With PBEsol, we obtain for Si: the Si(001) surface with 2 P, 1 Si and 1 H added, structure 69832d an energy relative to the starting structure of 0.36 eV.